According to r2SCAN, interfacial B_Si in the abrupt model of SiO₂ on Si(111) (1.95×10¹⁴ cm⁻²) (remark: energies inside the insulator are largely the cost of charging the slab; an idealized interface; this method failed its lab check) has an energy difference ΔE for Si-site substitution in bulk-like Si, measured from the main interface site of 0.43 eV, a substitutional dopant energy in the sixth silicon atomic layer from the interface, referenced to the primary interface site of 0.38 eV, an energy at the substitutional site in the third Si atomic layer relative to the main interface site of 0.23 eV, an energy for Si-site substitution in the second atomic layer of Si with respect to the main interfacial site of 0.00 eV, an energy on the substitutional site in the first atomic layer of Si relative to the main interface site of 0.82 eV and an energy difference, bulk interstitial in SiO₂ minus principal interface site of 3.12 eV.
According to r²SCAN+rVV10, PdF₄(110) covered by CoSi₂(111) has a shortest film–substrate distance of 1.59 Å and an interface dipole Δ of -3.38 eV.
At the HSE06 level, a Mgᵢ center in ordered MgSe₀.₅S₀.₅ (space group P3m1, No. 156) (remark: further charges may be stable) shows a (+2/+1) charge transition level above the VBM of 3.14 eV, a (+2/+1) charge transition level below the CBM of 0.71 eV, a (+1/0) charge transition level above the VBM of 3.37 eV and a (+1/0) charge transition level below the CBM of 0.48 eV.
At the r²SCAN+rVV10 level, Mg₃Sb₂(10-11) covered by ScAl₃(100) (remark: this method failed a lab check: work of separation) shows a work of separation of 0.95 J/m^2.
According to r2SCAN, SmCdB5O10 (space group P21/c) has a cell volume per atom of 9.5 Å^3/atom.
Measurements on NbO2 (I41/a) find a formation enthalpy of -796.2 kJ/mol (298 K). At the HSE06 level, NbO2 (space group Pa-3) shows an enthalpy of formation of -2.32 eV per atom.
According to r2SCAN, Cu₄AuZn (space group P6/mmm, No. 191) has an interband contribution to ε_2 at 0.5 eV of 46, an interband contribution to ε_2 at 0.75 eV of 27, an interband contribution to ε_2 at 1 eV of 14, an interband contribution to ε_2 at 1.25 eV of 10, an interband contribution to ε_2 at 1.5 eV of 9.5 and an interband contribution to ε_2 at 2 eV of 6.4.
According to r²SCAN with spin–orbit coupling, SiO2 (space group Ibam) has a spin splitting of the valence band of 0.00 meV, a spin-splitting coefficient α_VB of 0.00 eV Å, a conduction-band spin splitting of 0.00 meV and a conduction-band spin-splitting constant α of 0.00 eV Å.
At the r2SCAN level, ordered NiSn₀.₅Ge₀.₅ (space group Pbcm, No. 57) shows an elastic stiffness C44 of 94.4 GPa, an elastic stiffness C55 of 81.1 GPa and an elastic stiffness C66 of 49.7 GPa.
According to r2SCAN, langasite-type La₃Ga₅ZrO₁₄ has an incompressibility of 134 GPa.
According to r²SCAN+rVV10, TiGeTe (space group P4/nmm, No. 129) has an elastic stiffness C11 of 187 GPa, an elastic stiffness C12 of 51.6 GPa, an elastic stiffness C13 of 30.2 GPa, an elastic stiffness C33 of 33.7 GPa, an elastic stiffness C44 of 32.6 GPa and an elastic stiffness C66 of 83.8 GPa.
At the r²SCAN+rVV10 with HSE06 band edges level, an In_Bi center in BiIn₃S₄ (space group Cc, No. 9) (growth conditions most conducive to defect formation) shows a defect formation enthalpy with the Fermi energy at midgap of -0.67 eV.
According to r2SCAN, BaHo₂ZnO₅ (space group Pnma, No. 62) has an electric field gradient V_zz at Ba of 11.4 ×10²¹ V/m², an EFG asymmetry parameter η at the Ba site of 0.11, a magnitude of C_Q(Ba) of 65.2 MHz, a position of the highest-frequency peak in the barium NQR spectrum of 32.7 MHz, an electric field gradient V_zz at Zn of 4.67 ×10²¹ V/m² and an EFG asymmetry parameter η at the Zn site of 0.11.
At the r2SCAN level, Hg3PF6 (space group P-31m) shows an interband contribution to ε_2 at 0.5 eV of 1.2, an interband contribution to ε_2 at 0.75 eV of 0.31, an interband contribution to ε_2 at 1 eV of 0.14, an interband contribution to ε_2 at 1.25 eV of 0.39, an interband contribution to ε_2 at 1.5 eV of 0.45 and an interband contribution to ε_2 at 2 eV of 0.22.
At the r²SCAN+U and HSE06 level, low-temperature tetragonal (LTT) Nd₂NiO₄ shows a wavenumber of the most intense infrared band of 261 cm^-1, an infrared intensity I_IR of the strongest IR-active phonon of 1096 km/mol, a sum of IR intensities of 5378 km/mol and an ω_LO,max of 696 cm^-1.
Experiment gives Cu2ZnSiSe4 (wurtz-stannite, Pmn21) a density of 5.242 g/cm³ (300 K, X-ray). According to PBEsol, Cu2ZnSiSe4 (space group I-42m) has a density of 5.350 g/cm^3, a mean nearest-neighbor separation of 2.351 Å, a cell parameter a of 5.504 Å, a unit cell dimension c of 10.99 Å and a mean bond length between the Si site and its 4 nearest neighbours of 2.319 Å.
At the r2SCAN level, the (110) surface of Ca5Au2 (space group C2/c) (ending in Ca over Au) shows a WF of 2.75 eV.
At the r²SCAN+rVV10 level, Tl2RaBr8 (space group C2/m) shows a cell volume per atom of 37.4 Å^3/atom.
According to r²SCAN+U, VPO₄·H₂O (space group C2/c, No. 15) has an electron DOS effective mass of 7.3 m_e, a 300 K effective density of conduction-band states N_C of 4.9e+20 cm^-3, a ΔE to next CB (same spin) of 0.00 eV, a ΔE from CBM to opposite-spin CBM of 1.30 eV, a m_h* of 14 m_e and a valence band DOS mass of 12 m_e.
At the r2SCAN level, NaBiO2 (space group P2/c) shows a formation energy relative to the convex hull of 0.0 meV per atom, an atomization energy per atom of 3.73 eV per atom, a density of 7.02 g/cm^3 and an E_form (SOC) of -1.380 eV per atom.
According to r2SCAN, ScCoSb (space group F-43m, No. 216) has a Sb 5p electron count per atom (filled states) of 3.9 and an occupied Sb 5p band center relative to the Fermi level of -3.33 eV.
According to r2SCAN, ZrAgInGa (space group Pmmm, No. 47) has a magnitude of C_Q(Ga) of 43.7 MHz and a position of the highest-frequency peak in the gallium NQR spectrum of 22.1 MHz.
According to PBEsol, the (0 1 0) surface of CsAu₂P (space group Cmcm, No. 63) (14.4-Å-thick slab) has a conduction band minimum below the vacuum level of 2.44 eV.
At the r²SCAN+rVV10 with HSE06 band edges level, a Fe_La center in SrLaAgSe₂S (space group Cmcm, No. 63) shows an emission bandwidth at 300 K for hole capture by a center of charge -1 of 0.34 eV.